compound, space group, functional, result
C14H16CuF6N8O6S2, P-1, r²SCAN+rVV10, conventional cell volume (Z = 1) 544.3 Å³; volume per atom 10.27 Å³
Pt2IrZn, Cmmm, DFT-HSE06, unit-cell volume 115.3 Å³; number of atoms in the cell 8; volume per atom 14.41 Å³
Ba4ZrAs4, P42/nmc, r²SCAN+rVV10, unit cell volume (Z = 2) 633.1 Å³; volume per atom 35.17 Å³
SrCu2Ga, R-3m, DFT-r2SCAN, "cell volume V (hexagonal axes, 12 atoms) 248.4 Å³; volume per atom 20.70 Å³"
BaLaZr2O5, P4/mmm, r²SCAN+D3(BJ)-ATM, unit cell volume 137.7 Å³; number of atoms in the cell 9; volume per atom 15.30 Å³
YSiGe, P6/mmm, DFT-PBEsol, unit-cell volume (Z = 6) 357.2 Å³
K2CuIrH6, P-3m1, DFT-r2SCAN, unit-cell volume (10 atoms) 138.2 Å³
defect chalcopyrite HgGa2Se4, I-4, HSEsol, unit cell volume 352.5 Å³; number of atoms in the cell 14
Ta2VC3, P-6, PET-OMat-S (machine-learned potential), unit cell volume 67.96 Å³; number of formula units Z 1
Mg2HgZnTe4, Pmm2, DFT-PBEsol, cell volume 257.9 Å³; number of formula units Z 1
spinel Co3S4, -, B3LYP, volume of the conventional unit cell (Z = 8) 912.8 Å³
GaSiGe2, P2, DFT (LDA), unit cell volume (Z = 1) 68.42 Å³
MgHf2O5, Cmcm, DFT-PBE, conventional cell volume (32 atoms) 430.0 Å³; volume per atom 13.44 Å³
GeBi2Sb2I2, R-3m, rev-vdW-DF2, "unit cell volume (hexagonal axes, 21 atoms) 704.5 Å³"
Na2GeS3, Cmc21, MACE-MPA-0+D3(BJ) (machine-learned potential), cell volume V 585.8 Å³; number of formula units Z 4
Pb, I4/mmm, DFT-PBEsol, unit cell volume (2 atoms) 60.03 Å³
CaS2, Immm, N12, cell volume (6 atoms) 135.6 Å³
baddeleyite-type TaNO, -, DFT (LDA), unit cell volume (Z = 4) 125.1 Å³
TaNi2, P6/mmm, DFT-PBEsol, unit cell volume 38.09 Å³; number of atoms in the cell 3
Ba3NiGe5O14, P321, PBE+U, unit cell volume 341.3 Å³; number of atoms in the cell 23; volume per atom 14.84 Å³
Ag12ZnAl6, R-3, DFT-r2SCAN, unit cell volume (hexagonal axes) 934.8 Å³; number of formula units Z 3
Cd5S3SeTe, R3m, Stillinger-Weber (force field), cell volume (hexagonal axes) 811.1 Å³; number of formula units Z 3; volume per atom 27.04 Å³
Ag3InSb2, I4/mmm, TM, volume of the conventional unit cell (12 atoms) 274.3 Å³
Pt2IrO6, Pbcn, DFT-r2SCAN, volume of the unit cell (36 atoms) 384.8 Å³; volume per atom 10.69 Å³